## Ti(SO4)(OH)2 (P21/c)
DFT (r2SCAN) results
energy gain on self-trapping of an excess electron: 0.98 eV
electron polaron level depth (E_CBM − ε_pol): 2.09 eV
depth of the small electron polaron state localised on titanium: 2.09 eV